Within r2SCAN+rVV10, non-crystalline Sb42As11Se47 (remark: a learned potential made the glass; this method failed its lab check; its conductivities tend to be low) is found to have a k_AF (T = 100 K) of 0.156 W/mK, a k_AF (T = 150 K) of 0.166 W/mK, a k_AF (T = 200 K) of 0.170 W/mK, a k_AF (T = 250 K) of 0.172 W/mK, a k_AF (T = 400 K) of 0.174 W/mK and a k_AF (T = 500 K) of 0.175 W/mK.
NiBi2GeO6 (#146) was studied in r2SCAN+U, where its K_0 equals 121 GPa.
Within r2SCAN+rVV10, AgSeO3 (#12) is found to have an effective electron mass at 3° to the a direction of 1.2 m_e, an effective electron mass in the b direction of 1.6 m_e and an effective electron mass at 3° to the ab-plane normal of 20 m_e.
Within r²SCAN, the (010) surface of Sr2CaMoO6 (P21/c) (ending in O over O and Sr, from the bulk band edges) is found to have an E_vac − E_CBM of 3.8 eV.
Within r²SCAN, CuPt2Co2(110) (#44) (d_slab = 6.4 Å) is found to have a WF of 5.2 eV.
MnCaRbCl5 (#15) was studied in r2SCAN+U+rVV10, where its energy above hull (E_hull) equals 55 meV atom⁻¹ and its volumetric mass density equals 2.47 g cm⁻³.
Within PBEsol, Li2Ba2PAs (P-6m2) (remark: without LO-TO splitting) is found to have a highest phonon wavenumber at q = 0 (without LO–TO splitting) of 358 1/cm.
VOF3 (vanadium(V) oxyfluoride) (#6) was studied in r2SCAN+rVV10, where its CBM effective mass equals 10.00 m_e.
Negative charge carriers (e⁻) in defect chalcopyrite cadmium indium telluride was studied in HSE06 + SOC, where its thermopower S with 1e+18 carriers/cm³ at 600 K equals -342 uV/K, its thermopower S with 1e+19 carriers/cm³ at 600 K equals -169 uV/K and its thermopower S with 1e+20 carriers/cm³ at 600 K equals -107 uV/K.
Within PBEsol, GaTiRh2 (#12) is found to have a shear modulus G of 86 GPa and an E-modulus of 227 GPa.
Within r²SCAN, the (0001) facet of Sr3(BO3)2 (strontium orthoborate) (#167) is found to have an E_surf of 0.6 J m-2.
Within r2SCAN+U, V4O3F9 (P1) is found to have a density-of-states mass of conduction electrons of 12 m_e, an effective density of states at the conduction band edge at 300 K of 1e+21 per cm³, a spacing of the two lowest conduction bands in the spin channel of the CBM of 0.05 eV, a ΔE from CBM to opposite-spin CBM of 0.79 eV, an effective mass of a hole (m*_h) of 4.3 m_e and a density-of-states mass m_d* for holes of 7.9 m_e.
Within r²SCAN, Al5PdY3 (#189) is found to have a mean net atomic charge of Y from Bader analysis of 1.52 e, a mean net atomic charge of Pd from Bader analysis of -2.56 e and a mean net atomic charge of Al from Bader analysis of -0.40 e.
C34H28S2 (P-1) was studied in r2SCAN+rVV10, where its V/N equals 10 Å³ per atom.
Antisite strontium on the yttrium sublattice in Ag5YSr2S6 (#12) (optimal growth conditions for forming the defect) was studied in r2SCAN with HSE06 band edges, where its ΔE_f(q = 0) with the Fermi energy at the VBM equals 0.88 eV and its ΔE_f(q = -1) with the Fermi energy at the VBM equals 0.94 eV.
Within r²SCAN, AlMgY3 (#63) is found to have a second-highest principal plasma energy divided by the highest of 0.83, a solar absorptance of a flat surface of 46 %, a T_vis (daylight, 200 nm thick film) of 0.00 %, a plasmonic quality factor −ε_1/ε_2 at 555 nm of 0.07, an optical reflectivity at a wavelength of 555 nm of 54 % and a variation of reflectance R with polarisation at 555 nm of 2 points.
pseudowollastonite-type barium germanate was studied in r²SCAN (remark: without LO-TO splitting), where its highest phonon wavenumber at q = 0 (without LO–TO splitting) equals 869 1/cm.
The (02-21) facet of KIrF6 (potassium hexafluoroiridate(V)) (#148) (terminated by F over half a plane of K and F, from the bulk band edges) was studied in HSE06, where its surface ionization energy equals 8.3 eV.
Zr2HfC2 (#12) was studied in first-order quasi-harmonic phonons in HSE06 (with r2SCAN's k-mesh correction), where its V(300 K) from first-order QHA with HSE06 equals 15.44 Å³ per atom and its fraction of the positive contribution to thermal expansion canceled by modes with negative Grüneisen parameters at 300 K (HSE06) equals 0.00 %.
CdGe4Te5 (I4/mmm) (on the lattice of CdSn4Te5) was studied in r²SCAN, where its lowest zone-centre optic mode frequency (negative when imaginary) equals -126.7 1/cm.
rock-salt titanium mononitride(110) (#225) (terminated by half a plane of TiN over TiN) was studied in r²SCAN, where its E_surf equals 2.3 J m-2.
NASICON-type calcium zirconium phosphate(01-12) (terminated by P over O) was studied in r²SCAN, where its outward relaxation of surface P atoms relative to the slab center equals 0.36 Å.
Bi2Sn3Se6 (#162) was studied in MACE-MPA-0 (machine-learned potential), where its c44 equals 19.47 GPa, its Poisson's ratio (Voigt–Reuss–Hill average) equals 0.309, its longitudinal sound velocity v_l (polycrystalline) equals 3.024 km/s, its isotropic aggregate V_S equals 1.589 km/s and its θ_D from elastic constants equals 170.0 K.
Within PBEsol, Al16Ru7Sc6(311) (#225) is found to have an E_surf of 1.9 J m-2.
Within r²SCAN, ZrTa2Ga4 (I4/mmm) is found to have a Ta quadrupolar coupling constant C_Q (absolute value) of 2038 MHz, a highest Ta NQR frequency of 437 MHz, an EFG V_zz (Ga) of -8.19 ×10²¹ V/m², a Ga-site field-gradient asymmetry parameter of 0.17, a Ga quadrupolar coupling constant C_Q (absolute value) of 33.9 MHz and a highest Ga NQR frequency of 17.0 MHz.
Within r²SCAN, SnIn2Pd4Ca (#166) is found to have a nearest-neighbour bond length d(Pd–Sn) of 2.67 Å, a nearest-neighbour bond length d(Pd–In) of 2.80 Å and a nearest-neighbour bond length d(Ca–Pd) of 2.96 Å.
Within r2SCAN with the gap of HSE06, with independent particles, Ga13O6Se9 (#5) (gap: HSE06, wavelength: 248, period: 100, width: 30, height: 150) is found to have a thin-film refractive index (n) at λ = 248 nm of 3.36 and an optical constant k of the film at 248 nm of 1.49.
Within HSE06, a silicon atom occupying an indium lattice site next to a zinc atom occupying an indium lattice site in cubic indium(III) oxide is found to have a (1+/0) charge transition level above the VBM of 0.95 eV and a (1+/0) charge transition level below the CBM of 1.65 eV.
CoFeSrSi2 (#119) ((001) biaxial strain, ε_∥ = +2.25%, ε_⊥ = 0) was studied in r²SCAN, where its average nearest-neighbor distance ⟨d_NN⟩ equals 2.473 Å, its distance from cobalt to the closest atom in its first coordination shell equals 2.262 Å and its largest Co–ligand distance in the first coordination shell equals 2.262 Å.
Within r²SCAN, the (100) facet of α-C2SH (Ca2SiO5H2) (terminated by H over O, O (out of SiO), Si (out of SiO), Ca, O, OH and O, from the bulk band edges) is found to have a surface ionization energy of 6.2 eV.
Within r2SCAN with HSE06 band edges, antisite magnesium on the cadmium sublattice in ordered Mg0.8Cd0.2S (#119) (optimal growth conditions for forming the defect) is found to have a ΔE_f(q = +2) with the Fermi energy at the VBM of 0.28 eV, a ΔE_f(q = +1) with the Fermi energy at the VBM of -0.03 eV and a ΔE_f(q = 0) with the Fermi energy at the VBM of 0.00 eV.
Within r2SCAN + SOC, ZrInCuSe2S (#63) (remark: The undoped crystal's own electrons and holes change the coefficient by 10 μV/K or more up to 10¹⁸ per cm³ at 600 K and up to 10¹⁹ at 900 K, and the second set's often at heavier doping and lower temperature too. Those values hang on the gap, and on giving electrons and holes the same relaxation time. r2SCAN usually makes a gap too narrow. HSE06 gives these bands a gap of 0.79 eV) is found to have an undoped c-axis Seebeck coefficient at 300 K of 394 uV/K, an undoped c-axis Seebeck coefficient at 600 K of 359 uV/K and an undoped c-axis Seebeck coefficient at 900 K of 310 uV/K.